Computed values

Calculations on rhombohedral K2TlNiF6 (space group #148) with r2SCAN+U yield a unit cell volume (hexagonal axes, 60 atoms) of 955.8 Å³ and a volume per atom of 15.93 Å³.

Calculations on orthorhombic CuAlS2 (space group #26) with HSE06+D3 yield a unit-cell volume of 143.4 Å³ and a number of formula units Z of 2.

With PBE, we obtain for In3Al2BN6 (space group P31m) a unit-cell volume of 147.6 Å³ and a number of atoms in the cell of 12.

With PBEsol, we obtain for triclinic Cu2InAlS2Se2 (space group #1) a unit cell volume of 166.9 Å³ and a number of atoms in the cell of 8.

Calculations on tetragonal CdHg2SeTe2 (space group #119) with Stillinger-Weber (force field) yield a volume of the conventional unit cell (Z = 2) of 382.5 Å³.

Calculations on cubic WN2 (space group #227) with PBE yield a cell volume (24 atoms) of 630.6 Å³ and a volume per atom of 26.28 Å³.

Calculations on tetragonal RbYF4 (space group #123) with LDA yield a conventional cell volume of 90.31 Å³, a number of atoms in the cell of 6 and a volume per atom of 15.05 Å³.

Calculations on tetragonal Tl2CdF4 (space group #139) with r²SCAN yield a volume of the unit cell of 265.2 Å³ and a number of formula units Z of 2.